Computed values

| crystal | functional | remark | Schottky barrier Φ_n [eV] | Schottky barrier Φ_p [eV] |
|---|---|---|---|---|
| AlB2-type ThNi2(10-10)/tetragonal SnO2(100) contact | r2SCAN+rVV10 with HSE06 band edges | this method failed a lab check: a barrier's change between two metals on one substrate | -0.52 | 3.37 |
| Fm-3m TbTe(100) on P-4m2 InGaP2(100) [zincblende (110)] | r2SCAN+rVV10 with HSE06 band edges | this method failed a lab check: a barrier's change between two metals on one substrate; 4f levels left out | 0.53 | 1.25 |